Calculated properties

dizirconium silicide (Pnma), +2.4% biaxial strain in the (001) plane, other dimensions held / r2SCAN / density of states N(E) averaged over approximately EF ± 0.4 eV 0.852 states/eV per atom / strain-induced change in total energy 17.28 meV per atom / half-trace of the in-plane stress tensor (compression negative) 5.664 GPa